Li2RhPtCd2In2 [P-4m2] | r2SCAN | volume of the unit cell (Z = 1) 135.8 Å³
Hf5Ni3 [P4/mmm] | HSE06 | volume of the unit cell 140.6 Å³ | number of formula units Z 1
Sn3Ge2Si [P3m1] | MACE-MPA-0 (machine-learned potential) | volume of the unit cell 168.3 Å³ | number of formula units Z 1
LaCoRu2B2 [Cmmm] | r2SCAN | volume of the unit cell (12 atoms) 154.3 Å³